Computed values

Within DFT (PBEsol), Mn2O6Zr in P-31m (at 7.5 GPa) (remark: not the ground state) is found to have a lowest optical phonon frequency at Γ (imaginary shown as negative) of 202.1 cm^-1.
ZrTiSe4 in C2/m was studied in r2SCAN+rVV10 (remark: doubtful), where its lowest optical phonon frequency at Γ (imaginary shown as negative) equals -50.31 cm^-1.
Within DFT (r2SCAN), F6SrV in R-3m (remark: doubtful) is found to have a lowest optical phonon frequency at Γ (imaginary shown as negative) of -640.4 cm^-1.
In3NSb2 in I-4m2 was studied in DFT (r2SCAN), where its lowest optical phonon frequency at Γ (imaginary shown as negative) equals 28.56 cm^-1.
Within DFT (PBEsol), In2GaAlO6 in P-6m2 (+2.4% biaxial strain in the (0001) plane) is found to have a lowest optical phonon frequency at Γ (imaginary shown as negative) of 88.22 cm^-1, a lattice thermal conductivity (κxx + κyy + κzz)/3 at room temperature of 13.90 W m⁻¹ K⁻¹, a lattice thermal conductivity perpendicular to the c axis at room temperature of 13.92 W m⁻¹ K⁻¹, a c-axis lattice thermal conductivity at room temperature of 13.86 W m⁻¹ K⁻¹ and an average lattice thermal conductivity of the isotopically pure crystal at room temperature of 13.93 W m⁻¹ K⁻¹.
Within MACE-MPA-0 (machine-learned potential), La2SbTe in Imma is found to have a lowest optical phonon frequency at Γ (imaginary shown as negative) of 50.57 cm^-1.
Within DFT (PBEsol), Cd2K2SnTe4 in C2/m is found to have a lowest optical phonon frequency at Γ (imaginary shown as negative) of 33.67 cm^-1, a relative permittivity εr (electronic contribution, averaged over directions) of 8.573 and a n_avg (long-wavelength limit, mean over directions) of 2.928.
ordered Zr0.5Ti0.5Te2 in P2/m (-3% uniaxial strain along [001], other dimensions held) was studied in rVV10, where its lowest optical phonon frequency at Γ (imaginary shown as negative) equals 75.83 cm^-1.